Calculated properties

Compound; Symmetry; Functional; Density of states at the Fermi energy [per eV per atom]
Ba3Cu2; P-3m1; r²SCAN; 0.69
Sr3Y3MgSe8; R-3m; r2SCAN+rVV10; 0.21
ScPtIn; Pnma; r²SCAN; 0.50
La3Ni3Ga; Cmcm; r²SCAN; 0.84
HoFe5P3; Pnma; r²SCAN; 0.46
Sr6ZnGa3; P2_1/m; r²SCAN; 0.89
La2Pd4Zn3Al; P-4m2; r²SCAN; 0.52
Cu2NbGe; P4/mmm; r²SCAN; 0.38
La2Ni4GeP3; P-4m2; r²SCAN; 0.52
CuZnSb; F-43m; r²SCAN; 0.25
Sr2AlGe3; Fmmm; r²SCAN; 0.44
Y2FePdC; P4/mmm; r²SCAN; 0.58
Ca5AgAu2; I4/mcm; r²SCAN; 0.59
PtSnS3; Pnma; r2SCAN+rVV10; 0.065
Ni13ZnGe8; P3_121; r²SCAN; 0.46
Ca3RhIn3Sn2; P-62m; r²SCAN; 0.63
La2MgNi; P4/mmm; r²SCAN; 0.74
Mo2CuGa5; Cmmm; r²SCAN; 0.094
Ti3FeNi2; P4/mmm; r²SCAN; 0.80
La5NiGa2; Pbam; r²SCAN; 0.94
CoIrS4; P21/c; r²SCAN; 0.10
BaPt2Ga; Pmmn; r²SCAN; 0.31
Rb2Sn2BiP; P3m1; r2SCAN+rVV10; 0.033
Rb3CaCe3Se8; R-3m; r2SCAN+rVV10; 0.98